First-principles data

Within HSE, Sn on Ga's site next to a vacancy of As in zinc-blende GaAs (space group F-43m) (remark: Sn_Ga–v_As can rearrange into a lower defect) is found to have a (2+/0) CTL above the VBM of 0.63 eV and a (2+/0) CTL below the CBM of 0.72 eV.
I4/mmm BaO2(001) on P4/nmm SrTiN2(001) was studied in r²SCAN+rVV10 with HSE06 band edges, where its VBO (BaO2 relative to SrTiN2) equals -1.81 eV and its CBO (BaO2 relative to SrTiN2) equals 0.133 eV.
Within r²SCAN, orthorhombic CsMgZn3As2P (space group Pmm2) is found to have an E_above_hull of 6 meV per atom, an atomization energy per atom of 2.51 eV/atom and a density ρ of 4.74 g/cm^3.
cubic LuYPt6 (111) (space group Fm-3m) was studied in r²SCAN, where its specific surface energy equals 1.8 J/m2.
Within HLE16, rhombohedral BaAl2SnO6 (space group R-3) (remark: doubtful) is found to have a hole effective mass mh* harmonically averaged over directions of 2.606 mₑ.
Within r²SCAN, hexagonal ThRhSn (space group P-62m) (remark: metallic, and in good metals electrons carry most of the heat) is found to have a Wiedemann–Franz electronic thermal conductivity at 300 K of 16 W/m·K, a B/G of 2.44, a speed of longitudinal sound waves of 4.23 km s⁻¹, a S-wave velocity VS of 2.18 km s⁻¹, an average speed of sound of 2.44 km s⁻¹, a Debye temperature θD of 257 K and a minimum lattice thermal conductivity κ_min of 0.60 W/m·K.
Within r²SCAN+rVV10, the F-43m NiMnSb(100)/Fm-3m SrPo(100) interface is found to have a shortest interatomic distance across the interface of 2.61 Å and a potential step due to the interface dipole of 0.91 eV.
tetragonal Ni5S4 (space group I-42m) was studied in r²SCAN, where its nickel 3d density of states at the Fermi energy per eV per nickel atom equals 0.95 and its sulfur 3p density of states at the Fermi energy per eV per sulfur atom equals 0.56.
Within r²SCAN, tetragonal Ta6AlC6O2 (space group P-4m2) (partner: Cu(111)) is found to have an adhesion work on the Cu(111) surface (r2SCAN meta-GGA) of 1.89 J/m2.
Within r²SCAN, antiperovskite Mn3SnN (space group Pm-3m) is found to have a net magnetization of 0.0 μB per atom. Experiment gives Mn3SnN (Pm-3m) a saturation moment per atom of 0.396 μB (perovskite, ferromagnetic, per Mn atom).
Within r²SCAN+rVV10, the C2/m PaOBr3(001)/F-43m GaAs(110) interface is found to have an interfacial work of separation of 0.123 J/m2, a shortest interatomic distance across the interface of 3.12 Å and a potential step due to the interface dipole of 0.241 eV.
Within HSE, CdPdH2F8 (space group C2/m) is found to have a theoretical lowest direct bandgap of 4.35 eV and a theoretical band gap including spin-orbit coupling of 4.13 eV.
tetragonal ZrInBi (space group I4/mmm) was studied in r²SCAN+rVV10, where its In quadrupolar coupling magnitude equals 65.6 MHz, its highest NQR transition frequency for In equals 10.9 MHz, its main component Vzz of the EFG tensor at Bi equals -24.3 ×10²¹ V/m², its EFG asymmetry (Bi) equals 0.00, its Bi quadrupolar coupling magnitude equals 248 MHz and its highest NQR transition frequency for Bi equals 41.3 MHz.
Within r²SCAN+U, LaFeTeO6 (space group P-31c) is found to have a V/N of 14 Å³/atom.
monoclinic NaInSn2Se2S4 (space group C2/m) was studied in r²SCAN+rVV10, where its rigidity modulus equals 20 GPa and its Young's modulus equals 49 GPa.
Within MS1, PtNi2Ga (space group I-4m2) (at 2.5 GPa) is found to have a mean density of states in a window of roughly ±0.2 eV centred on EF of 1.308 states/eV per atom and a Fermi velocity averaged over the Fermi surface of 2.167 10⁵ m/s.
Within r²SCAN, cubic Mn4Ni7Si6 (space group Im-3m) is found to have a theoretical Eg of 0.0 eV.
cubic RbTaO3 was studied in HSE, where its net magnetization equals 0.0 μB per atom.
tetragonal ZrFeNiSi2 (space group I-4m2) was studied in optPBE-vdW, where its C33 equals 294.2 GPa, its C44 equals 101.7 GPa, its ν_VRH equals 0.265, its longitudinal sound speed in the polycrystalline material equals 6.947 km s⁻¹, its vt (polycrystal) equals 3.929 km s⁻¹ and its θD^el equals 541.4 K.
Within MACE-MPA-0 (machine-learned potential), triclinic InGaSb2O8 (space group P-1) is found to have a formation energy from the elements of -1.7 eV/atom.
Within r²SCAN, orthorhombic Y3CrSe6 (space group Pnnm) is found to have an E_above_hull of 22 meV per atom, an atomization energy per atom of 4.94 eV/atom and a density ρ of 5.72 g/cm^3.
Within r²SCAN+U, tetragonal BaYCuCoO5 (space group P4mm) (calculated at 300 K) is found to have a cubic-to-harmonic force ratio in percent at classical thermal displacements of 20, a percentage of the inverse lifetime of heat-carrying phonons due to four-phonon collisions of 7 and a 100 × κC/(κP + κC) of 7.
Within r²SCAN+rVV10, glassy Si0.77Zr0.15B0.08O0.69N0.85 (remark: a learned potential made the glass) is found to have a density ρ of 3.165 g/cm^3, a Young's modulus of 142.379 GPa, a ⟨CN_cation⟩ of 4.175, a mean bond length ⟨d⟩ of 1.776 Å and a ΔE_form of -1.886 eV/atom.
trigonal BaSr2As2 (space group P-3m1) was studied in HSE, where its theoretical Eg equals 2.0 eV.